Simulation summary

Task: estimate the DFT (r2SCAN) result for orthorhombic Sc2ZrP3 (Pnma, orthorhombic).
Answer: unscreened plasma frequency 4.03 eV, RMS Fermi velocity 6.96 ×10⁵ m/s, product of resistivity and mean free path 21.8 ×10⁻¹⁶ Ω m², minimum plasma frequency 3.75 eV, highest plasma frequency ωp in any direction 4.43 eV and ρ × λ (best axis) 18.1 ×10⁻¹⁶ Ω m²

Q: What does DFT (r2SCAN) give for tetragonal ZrNi6Ga (P4/mmm, tetragonal)?
A: The unscreened plasma frequency is 2.89 eV, the RMS Fermi velocity is 2.63 ×10⁵ m/s, the product of resistivity and mean free path is 20.6 ×10⁻¹⁶ Ω m², the minimum plasma frequency is 2.79 eV, the highest plasma frequency ωp in any direction is 2.94 eV and the ρ × λ (best axis) is 19.6 ×10⁻¹⁶ Ω m².

Task: estimate the DFT (r2SCAN) result for tetragonal NdPt2Ge2 (I4/mmm, tetragonal).
Answer: unscreened plasma frequency 5.18 eV, RMS Fermi velocity 6.21 ×10⁵ m/s, product of resistivity and mean free path 12.3 ×10⁻¹⁶ Ω m², minimum plasma frequency 4.76 eV, highest plasma frequency ωp in any direction 5.95 eV and ρ × λ (best axis) 10.2 ×10⁻¹⁶ Ω m²

Q: What does DFT (r2SCAN) give for tetragonal ScTi2SnN (P4/mmm, tetragonal)?
A: The unscreened plasma frequency is 2.23 eV, the RMS Fermi velocity is 1.94 ×10⁵ m/s, the product of resistivity and mean free path is 21.0 ×10⁻¹⁶ Ω m², the minimum plasma frequency is 2.13 eV, the highest plasma frequency ωp in any direction is 2.28 eV and the ρ × λ (best axis) is 19.8 ×10⁻¹⁶ Ω m².

Task: estimate the DFT (r2SCAN) result for Ba6MgZn5 (Cmmm).
Answer: unscreened plasma frequency 3.88 eV, RMS Fermi velocity 5.29 ×10⁵ m/s, product of resistivity and mean free path 17.9 ×10⁻¹⁶ Ω m², minimum plasma frequency 3.69 eV, highest plasma frequency ωp in any direction 4.10 eV and ρ × λ (best axis) 15.8 ×10⁻¹⁶ Ω m²

Task: estimate the DFT (r2SCAN) result for Ni9Ga2As (P4/mmm).
Answer: unscreened plasma frequency 1.92 eV, RMS Fermi velocity 1.86 ×10⁵ m/s, product of resistivity and mean free path 28.8 ×10⁻¹⁶ Ω m², minimum plasma frequency 0.92 eV, highest plasma frequency ωp in any direction 2.26 eV and ρ × λ (best axis) 20.5 ×10⁻¹⁶ Ω m²

Task: estimate the DFT (r2SCAN) result for monoclinic TiV2S4 (C2/m, monoclinic).
Answer: unscreened plasma frequency 0.48 eV, RMS Fermi velocity 0.97 ×10⁵ m/s, product of resistivity and mean free path 237 ×10⁻¹⁶ Ω m², minimum plasma frequency 0.33 eV, highest plasma frequency ωp in any direction 0.55 eV and ρ × λ (best axis) 180 ×10⁻¹⁶ Ω m²

Task: estimate the DFT (r2SCAN) result for hexagonal Zr5GeBi3 (P63/mcm, hexagonal).
Answer: unscreened plasma frequency 2.58 eV, RMS Fermi velocity 3.32 ×10⁵ m/s, product of resistivity and mean free path 27.1 ×10⁻¹⁶ Ω m², minimum plasma frequency 2.25 eV, highest plasma frequency ωp in any direction 3.15 eV and ρ × λ (best axis) 18.7 ×10⁻¹⁶ Ω m²

Task: estimate the DFT (r2SCAN) result for tetragonal Yb3Ag2 (P4/mbm, tetragonal).
Answer: unscreened plasma frequency 2.45 eV, RMS Fermi velocity 2.46 ×10⁵ m/s, product of resistivity and mean free path 22.8 ×10⁻¹⁶ Ω m², minimum plasma frequency 2.32 eV, highest plasma frequency ωp in any direction 2.69 eV and ρ × λ (best axis) 19.1 ×10⁻¹⁶ Ω m²

Task: estimate the DFT (r2SCAN) result for Pd8Zn2Si (Immm).
Answer: unscreened plasma frequency 4.41 eV, RMS Fermi velocity 6.21 ×10⁵ m/s, product of resistivity and mean free path 16.6 ×10⁻¹⁶ Ω m², minimum plasma frequency 3.95 eV, highest plasma frequency ωp in any direction 4.76 eV and ρ × λ (best axis) 14.9 ×10⁻¹⁶ Ω m²

Q: What does r2SCAN+rVV10 give for hexagonal Ba2Sr3As3 (P63/mcm, hexagonal)?
A: The unscreened plasma frequency is 0.73 eV, the RMS Fermi velocity is 2.61 ×10⁵ m/s, the product of resistivity and mean free path is 261 ×10⁻¹⁶ Ω m², the minimum plasma frequency is 0.52 eV, the highest plasma frequency ωp in any direction is 1.03 eV and the ρ × λ (best axis) is 150 ×10⁻¹⁶ Ω m².

Q: What does r2SCAN+rVV10 give for monoclinic Nb2IrTe6 (C2/m, monoclinic)?
A: The unscreened plasma frequency is 2.73 eV, the RMS Fermi velocity is 4.03 ×10⁵ m/s, the product of resistivity and mean free path is 27.8 ×10⁻¹⁶ Ω m², the minimum plasma frequency is 1.55 eV, the highest plasma frequency ωp in any direction is 3.94 eV and the ρ × λ (best axis) is 13.8 ×10⁻¹⁶ Ω m².

Task: estimate the DFT (r2SCAN) result for L12 LaPb3 (Pm-3m, cubic).
Answer: unscreened plasma frequency 6.44 eV, RMS Fermi velocity 8.58 ×10⁵ m/s and product of resistivity and mean free path 11.3 ×10⁻¹⁶ Ω m²

Q: What does DFT (r2SCAN) give for orthorhombic CaAg (Pnma, orthorhombic)?
A: The unscreened plasma frequency is 4.47 eV, the RMS Fermi velocity is 6.32 ×10⁵ m/s, the product of resistivity and mean free path is 16.5 ×10⁻¹⁶ Ω m², the minimum plasma frequency is 3.80 eV, the highest plasma frequency ωp in any direction is 4.95 eV and the ρ × λ (best axis) is 13.4 ×10⁻¹⁶ Ω m².

Task: estimate the DFT (r2SCAN) result for Mn3CrSe6 (R-3).
Answer: unscreened plasma frequency 1.90 eV, RMS Fermi velocity 2.92 ×10⁵ m/s, product of resistivity and mean free path 43.4 ×10⁻¹⁶ Ω m², minimum plasma frequency 1.74 eV, highest plasma frequency ωp in any direction 2.19 eV and ρ × λ (best axis) 33.3 ×10⁻¹⁶ Ω m²

Task: estimate the DFT (r2SCAN) result for cubic YAuZnIn (F-43m, cubic).
Answer: unscreened plasma frequency 6.26 eV, RMS Fermi velocity 10.6 ×10⁵ m/s and product of resistivity and mean free path 13.3 ×10⁻¹⁶ Ω m²